Calculated properties

formula & symmetry & system & theory & remark & result \\
\hline
ZrMoS4 & Cm, no. 8 & - & GFN1-xTB (tight binding) & doubtful: it relaxed to a cell whose proportions differ from the given one's by over 8% & lowest optical-branch frequency at the BZ center (negative for an imaginary mode) 96.70 cm^-1 \\
ZrTiAg & P4/nmm, no. 129 & - & EAM (force field) & - & lowest optical-branch frequency at the BZ center (negative for an imaginary mode) 69.09 cm^-1 \\
zinc oxide (ZnO) & P6_3mc, no. 186 & - & r²SCAN & - & lowest optical-branch frequency at the BZ center (negative for an imaginary mode) 30.58 cm^-1 \\
RbKLiTiOF5 & Imm2, no. 44 & - & SevenNet-l3i5 (machine-learned potential) & - & lowest optical-branch frequency at the BZ center (negative for an imaginary mode) 86.64 cm^-1 \\
SiH3I & Pmn21 & - & rVV10 & - & lowest optical-branch frequency at the BZ center (negative for an imaginary mode) 32.17 cm^-1 \\
NaZr2BiTe2 & R-3m, no. 166 & at 4.5 GPa & HSE06 & - & lowest optical-branch frequency at the BZ center (negative for an imaginary mode) 81.34 cm^-1 \\
rhombohedral bismuth ferrite & R3c, no. 161 & -0.5% uniaxial strain along [0001] & MACE-MPA-0 (machine-learned potential) & - & lowest optical-branch frequency at the BZ center (negative for an imaginary mode) 82.58 cm^-1 \\
CsRbHCl & R3m, no. 160 & +1.6% biaxial strain in the (0001) plane & LC-ωPBE & - & lowest optical-branch frequency at the BZ center (negative for an imaginary mode) 48.11 cm^-1 \\
YNi4In & F-43m & - & HSE12 & - & lowest optical-branch frequency at the BZ center (negative for an imaginary mode) 111.2 cm^-1 \\
Mn2Li5Ga & Pbam & - & PET-OMat-S (machine-learned potential) & - & lowest optical-branch frequency at the BZ center (negative for an imaginary mode) 31.33 cm^-1 \\
Be4CdTe5 & I-4m2, no. 119 & +0.8% uniaxial strain along [001] & PET-OMat-S (machine-learned potential) & - & lowest optical-branch frequency at the BZ center (negative for an imaginary mode) 42.18 cm^-1 \\
SnSi3Ge6 & Cm, no. 8 & at 8 GPa & GFN1-xTB (tight binding) & - & lowest optical-branch frequency at the BZ center (negative for an imaginary mode) -48.76 cm^-1 \\
ZrSn2Se6 & R-3, no. 148 & on the lattice of TiSn2Se6 & HSE06+D3(BJ) & - & lowest optical-branch frequency at the BZ center (negative for an imaginary mode) 25.95 cm^-1 \\
Pt2Al & Cmc2_1, no. 36 & - & MACE-MPA-0 (machine-learned potential) & - & lowest optical-branch frequency at the BZ center (negative for an imaginary mode) 47.85 cm^-1 \\
K3GeSe3 & C2/m, no. 12 & -3.6% biaxial strain in the (010) plane & PBEsol & - & lowest optical-branch frequency at the BZ center (negative for an imaginary mode) 48.44 cm^-1; average electronic part of the relative permittivity 4.690; mean long-wavelength refractive index 2.166 \\
WTe3Se8 & R-3m, no. 166 & at 4 GPa & rVV10 & - & lowest optical-branch frequency at the BZ center (negative for an imaginary mode) 43.37 cm^-1 \\